{"formula": "VSbSe3", "sg": "Pnma", "xc": "r²SCAN+rVV10 shifted to the HSE06 gap", "refractive index n_a at 589 nm": 3.77, "refractive index at 589 nm for light polarized along b": 4.14, "index of refraction along c at a wavelength of 589 nm": 3.94}